| Crystal | Symmetry | Functional | Volume [Å³ per atom] |
|---|---|---|---|
| CaThI2Br4 | C2 | r2SCAN+D3(BJ) | 39 |